Task: estimate the rev-vdW-DF2 result for magnesium vanadium iodide (MgVI4) [P2/m, no. 10].
Answer: magnetic moment per atom 0.50 Bohr magnetons per atom

Task: estimate the r2SCAN result for cesium sodium mercury fluoride (CsNaHg2F8) [P-1, no. 2].
Answer: magnetic moment per atom 0.00 Bohr magnetons per atom

Task: estimate the r2SCAN result for LaAlSi2 [P-3m1].
Answer: magnetic moment per atom 0.00 Bohr magnetons per atom

Q: What does r2SCAN give for Lu3As5O12 [R3, no. 146]?
A: The magnetic moment per atom is 0.00 Bohr magnetons per atom.

Q: What does r²SCAN-L give for Fe4Co6Pd5Pt [P-1]?
A: The magnetic moment per atom is 1.51 Bohr magnetons per atom.

Q: What does r²SCAN+rVV10 give for platinum tin vanadium selenide (Pt2SnVSe6) [P2_1/m, no. 11] (remark: the magnetic order is undecided)?
A: The magnetic moment per atom is 0.12 Bohr magnetons per atom.

Task: estimate the r2SCAN result for Zn4O3Se [I-42m, no. 121].
Answer: magnetic moment per atom 0.00 Bohr magnetons per atom

Task: estimate the r²SCAN+U result for rubidium cobalt oxide (RbCoO2) [I-42d, no. 122].
Answer: magnetic moment per atom 0.00 Bohr magnetons per atom

Task: estimate the r²SCAN+U result for Ni2P5O16 [P2/c, no. 13].
Answer: magnetic moment per atom 0.04 Bohr magnetons per atom

Task: estimate the r2SCAN result for Fe3Si [Fm-3m] (-3% uniaxial strain along [111]).
Answer: magnetic moment per atom 1.60 Bohr magnetons per atom
Measurements on unstrained Fe3Si (DO3, Fm-3m) find a saturation moment per atom of 1.2 μB (extrapolated to 0 K).

Q: What does PBEsol give for Th2NbB6C3 [P6/mmm, no. 191]?
A: The magnetic moment per atom is 0.00 Bohr magnetons per atom.

Task: estimate the r2SCAN result for hafnium carbide (Hf4C3) [C2/m, no. 12].
Answer: magnetic moment per atom 0.00 Bohr magnetons per atom

Q: What does PBEsol give for BaCrPO6 [P312, no. 149]?
A: The magnetic moment per atom is 0.11 Bohr magnetons per atom.

Task: estimate the PBEsol result for gadolinium copper silicide (GdCuSi) [P6_3/mmc, no. 194] (ε_biax = -4.5% in the (10-10) plane, all other strains zero).
Answer: magnetic moment per atom 2.36 Bohr magnetons per atom
Experimentally, unstrained GdCuSi (AlB2 type, P6/mmm) has a saturation moment per atom of 2.3 μB.

Q: What does rev-vdW-DF2 give for Ca4Se3 [R-3m]?
A: The magnetic moment per atom is 0.00 Bohr magnetons per atom.

Q: What does r2SCAN give for K3Bi3Ti4V2O18 [P2, no. 3]?
A: The magnetic moment per atom is 0.00 Bohr magnetons per atom.

Q: What does HSE06 give for MgMn2Hg2Te5 [Cm] (on the lattice of MgCd2Hg2Te5)?
A: The magnetic moment per atom is 1.00 Bohr magnetons per atom.

Q: What does r2SCAN give for scandium gallium nitride (Sc6Ga2N) [Fm-3m, no. 225]?
A: The magnetic moment per atom is 0.12 Bohr magnetons per atom.

Task: estimate the r2SCAN result for Li2HgSiTe4 [I-42m, no. 121].
Answer: magnetic moment per atom 0.00 Bohr magnetons per atom

Q: What does r2SCAN give for potassium bismuth oxide (K3BiO3) [I-43m, no. 217]?
A: The magnetic moment per atom is 0.00 Bohr magnetons per atom.

Q: What does HSE06 give for Ni2AgAu [P2/m] (remark: doubtful: the cell isn't fully relaxed)?
A: The magnetic moment per atom is 0.50 Bohr magnetons per atom.

Task: estimate the r2SCAN result for Mn3Fe3Ga2 [P-4m2].
Answer: magnetic moment per atom 0.92 Bohr magnetons per atom

Task: estimate the r2SCAN result for gadolinium actinium oxide (GdAcO3) [Pnma, no. 62].
Answer: magnetic moment per atom 0.00 Bohr magnetons per atom

Task: estimate the r2SCAN result for SrVRh2 [P4/mmm].
Answer: magnetic moment per atom 0.18 Bohr magnetons per atom

Q: What does r²SCAN+U give for magnesium tungsten fluoride (MgWF6) [R-3, no. 148]?
A: The magnetic moment per atom is 0.25 Bohr magnetons per atom.

Q: What does r2SCAN give for lead zirconium oxide (PbZrO3) [Pbam, no. 55]?
A: The magnetic moment per atom is 0.00 Bohr magnetons per atom.

Q: What does r²SCAN+rVV10 give for thallium magnesium iodide (Tl4MgI6) [Im-3m, no. 229]?
A: The magnetic moment per atom is 0.00 Bohr magnetons per atom.

Task: estimate the r2SCAN result for cobalt nickel platinum nitride (CoNi2PtN) [P4/mmm, no. 123].
Answer: magnetic moment per atom 0.65 Bohr magnetons per atom

Q: What does OFR2 give for Co3Al2 [P4/mmm]?
A: The magnetic moment per atom is 0.44 Bohr magnetons per atom.

Task: estimate the r2SCAN result for lithium scandium titanium sulfide (Li2ScTiS4) [P2/m, no. 10].
Answer: magnetic moment per atom 0.12 Bohr magnetons per atom

Task: estimate the r²SCAN+rVV10 result for rubidium calcium cerium sulfide (Rb4CaCe3S8) [R-3m, no. 166].
Answer: magnetic moment per atom 0.12 Bohr magnetons per atom

Q: What does PBEsol give for Sr2VGeO6 [Fm-3m] (+0.75% shear strain between [001] and [110])?
A: The magnetic moment per atom is 0.10 Bohr magnetons per atom.